* MgCoPt2 (space group P4/mmm), double counting: fixed, bands: r2scan, kelvin: 600: r2SCAN+DMFT at 600 K with a fixed double counting, paramagnetic DMFT-calculated electronic gap of the paramagnet 0.0 eV, largest screened local moment along one axis from paramagnetic DMFT 1.22 μB, largest instantaneous local magnetic moment along one axis from DMFT 1.73 μB
* CrNb12O10 (space group I4mm), double counting: following, bands: pbesol, kelvin: 600: PBEsol+DMFT at 600 K, paramagnetic DMFT-calculated electronic gap of the paramagnet 0.0 eV, DMFT mass renormalization 1.17, Sommerfeld constant per formula unit calculated within DMFT 29.4 mJ/(mol K²), long-time μ_loc (DMFT) 0.41 μB, DMFT local moment μ_loc (instantaneous) 2.07 μB
* Y3CoAl3 (space group Cmcm), double counting: fixed, bands: pbesol, kelvin: 600: PBEsol+DMFT at 600 K with a fixed double counting, paramagnetic DMFT-calculated electronic gap of the paramagnet 0.0 eV, DMFT mass renormalization 1.15, Sommerfeld constant per formula unit calculated within DMFT 16.8 mJ/(mol K²), long-time μ_loc (DMFT) 0.30 μB, DMFT local moment μ_loc (instantaneous) 1.474 μB